HSE06 with spin–orbit coupling predicts that SrCaSn2Te4 (P2/m) has a number density of carriers of each sign without doping at 900 K of 5.8e+15 cm⁻³. r²SCAN+rVV10 predicts that C8H13Br2NO4 (P21) has an E_above_hull of 364 meV/atom, a cohesive energy (E_coh) of 4.24 eV atom⁻¹ and a ρ_calc of 2.08 g/cc. r²SCAN+rVV10 shifted to the HSE06 gap gives CsAgPuSe3 (cesium silver plutonium selenide) (Cmcm) a RI at 589 nm (along a) of 2.63, a refractive index at 589 nm for light polarized along b of 2.50 and a refractive index at 589 nm for light polarized along c of 1.90. r2SCAN predicts that Cu2SiS3 (Cmc21) (biaxial ε_∥ = +1.5%, (010) plane) has a total energy per atom referenced to zero strain of 3.934 meV/atom and a ⟨σ_∥⟩ (tension positive) of 2.377 GPa. r2SCAN gives RbBi2(SeO3)F5 (P21/c) an electron effective mass m_e* along the b direction of 1.1 m0, an effective electron mass along a* of 1.6 m0 and an electron effective mass along c of 2.2 m0. r2SCAN predicts that intermetallic Ca5Ag2Sn (I4/mcm) has a principal EFG component V_zz at the Ag site of -4.64 ×10²¹ V/m², a quadrupole asymmetry parameter for silver of 0.14, a principal EFG component V_zz at the Sn site of 3.16 ×10²¹ V/m² and a quadrupole asymmetry parameter for tin of 0.00. optB86b-vdW gives hexacarbonylchromium(0) (Pnma) a calculated band gap of 3.5 eV. PET-MAD-S 1.6 (machine-learned potential) predicts that intermetallic NbVW (P-3m1) has a θ_D from elastic constants of 269.1 K. r²SCAN+rVV10 predicts that the hexagonal NbSi2(10-10)/perovskite LaRhO3(001) interface has a shortest distance across the interface of 1.67 angstrom and an interface dipole Δ of -0.58 eV. r2SCAN gives intermetallic ZrFeAl3 (Pnma) an average QTAIM charge of Zr of 1.26 e, an average QTAIM charge of Fe of -3.75 e and an average QTAIM charge of Al of 0.83 e. PBEsol predicts that MgZn4O5 (I-4) (remark: doubtful) has a static k value of 9. HSE06 gives a B–vacancy defect pair (B_Si–V_O) in α-quartz silicon(IV) oxide a defect magnetic moment μ in the q = +1 state of 0 Bohr magnetons, a defect magnetic moment μ in the q = 0 state of 1 Bohr magnetons and a defect magnetic moment μ in the q = -1 state of 0 Bohr magnetons.